DFT results

We ran DFT-PBEsol on TlPbGeO3F (P-6m2) and found that its cell volume V (7 atoms) is 136.5 Å³.